Simulation summary

Stillinger-Weber (force field) gives Hg3SeTe2 in I-4m2 a volume of the conventional unit cell (Z = 2) of 381.3 Å³.
DFT (PBEsol) predicts that Al5GaAs6 in Pmm2 has a volume of the conventional unit cell (12 atoms) of 274.8 Å³.
r²SCAN+SOC gives RhMoV6 in Cmmm a volume of the conventional unit cell of 215.4 Å³, a number of atoms in the cell of 16 and a volume per atom of 13.46 Å³.
PBE+U gives Cr4SrO9 in Pmmn a volume of the conventional unit cell (Z = 2) of 330.1 Å³.